DFT results

When Co2AlNi (Pmmm) is calculated with PET-OMat-S (machine-learned potential), the unit cell volume is 45.48 Å³ and the number of atoms in the cell is 4.
When F₄H₂K₃Lu (C2/m, no. 12) is calculated with r²SCAN, the unit cell volume is 377.2 Å³ and the number of formula units Z is 2.
When BrCl₂Cs₃ (Immm, no. 71) is calculated with PBEsol, the unit cell volume (12 atoms) is 515.1 Å³.
We ran r2SCAN+SOC on GaPdV₂ (P4/mmm, no. 123) and found that its unit cell volume is 55.08 Å³, its number of formula units Z is 1 and its volume per atom is 13.77 Å³.
We ran PBEsol on MnSb₂W (P-3m1, no. 164) (remark: doubtful: it relaxed to a cell whose proportions differ from the given one's by over 8%) and found that its unit cell volume (Z = 1) is 75.66 Å³.
When tiemannite (HgSe) is calculated with PBE+D3(BJ), the unit cell volume (Z = 4) is 235.2 Å³.
When AuBSi (P6₃/mmc, no. 194) is calculated with PBEsol, the unit cell volume is 82.06 Å³ and the number of atoms in the cell is 6.
When Cr₂Li₂O₇ (P2₁/c, no. 14) is calculated with r2SCAN+rVV10, the unit cell volume is 493.2 Å³ and the number of formula units Z is 4.
When AuBi (Fm-3m, no. 225) is calculated with r2SCAN+rVV10, the unit cell volume is 200.1 Å³ and the number of atoms in the cell is 8.
When AlMg₂NaS₄ (I-42m, no. 121) is calculated with r²SCAN, the unit cell volume is 361.2 Å³, the number of formula units Z is 2 and the volume per atom is 22.57 Å³.
When Pr(NO₃)₃·6H₂O (P-1, no. 2) is calculated with r2SCAN+rVV10, the unit cell volume (Z = 2) is 598.9 Å³.
We ran r²SCAN on Al₄CN₂O (I-42m, no. 121) and found that its unit cell volume is 172.3 Å³ and its number of formula units Z is 2.
When As₃Ge₂TeY₆ (C2/m, no. 12) is calculated with r2SCAN+rVV10, the unit cell volume (Z = 2) is 610.8 Å³.
We ran PET-MAD-S 1.6 (machine-learned potential) on BaCaO₆RaSe (F-43m, no. 216) and found that its unit cell volume is 559.4 Å³, its number of formula units Z is 4 and its volume per atom is 13.99 Å³.
When rock salt SeZn is calculated with PBEsol+D3(BJ), the unit cell volume is 140.8 Å³ and the number of atoms in the cell is 8.
When Ga₃Ge₂O₁₄SbSr₃ (P321, no. 150) is calculated with PBEsol, the unit cell volume (Z = 1) is 310.2 Å³.
When ReSSe (P-6m2) is calculated with PBE+D3(BJ), the unit cell volume (Z = 2) is 107.6 Å³.
When CO₂ (Pbcn, no. 60) is calculated with rVV10, the unit cell volume (Z = 4) is 170.9 Å³.
When HfO₃Sr (R-3c, no. 167) is calculated with WC, the unit cell volume (hexagonal axes, 30 atoms) is 406.5 Å³ and the volume per atom is 13.55 Å³.
When FePb₃S₄ (Cmmm, no. 65) is calculated with SevenNet-0 (machine-learned potential), the unit cell volume (Z = 2) is 380.6 Å³.
When NbW2B6 (R-3m) is calculated with rMS-RPBEl, the unit cell volume (hexagonal axes, Z = 3) is 242.3 Å³ and the volume per atom is 8.973 Å³.
When BiInSe2S (R3m) is calculated with r2SCAN+rVV10, the unit cell volume (hexagonal axes) is 394.6 Å³ and the number of atoms in the cell is 15.
When chalcopyrite P₂SnZn is calculated with PBE+D3(BJ), the unit cell volume is 365.7 Å³ and the number of formula units Z is 4.
We ran r2SCAN+SOC on K4BeBi2 (R-3m) and found that its unit cell volume (hexagonal axes, Z = 3) is 890.6 Å³.
When pyrite-type N₂Pd (Pa-3, no. 205) is calculated with r²SCAN, the unit cell volume is 126.1 Å³ and the number of atoms in the cell is 12.
We ran r²SCAN on Al₃Fe₄Mn (P4/mmm, no. 123) (remark: doubtful: it relaxed to a cell whose proportions differ from the given one's by over 8%) and found that its unit cell volume (Z = 1) is 101.1 Å³.
We ran r²SCAN on Ba₃NiO₄ (R-3c, no. 167) and found that its unit cell volume (hexagonal axes, Z = 6) is 884.6 Å³.
When BiHf₂SbSc₂ (I4mm, no. 107) is calculated with r²SCAN, the unit cell volume is 279.2 Å³, the number of formula units Z is 2 and the volume per atom is 23.27 Å³.
We ran r2SCAN+rVV10 on CdMgSTe (P3m1, no. 156) and found that its unit cell volume is 113.7 Å³ and its number of atoms in the cell is 4.
When Al₂C₄Nb₃Ti₃ (P-3m1, no. 164) is calculated with r²SCAN, the unit cell volume (Z = 1) is 157.0 Å³.
When B₂CrO₆Sr (P-1, no. 2) is calculated with r2SCAN+U, the unit cell volume is 109.8 Å³, the number of formula units Z is 1 and the volume per atom is 10.98 Å³.
When CoGe₂HfSi₂ (R3m, no. 160) is calculated with HSE06, the unit cell volume (hexagonal axes, Z = 3) is 287.3 Å³.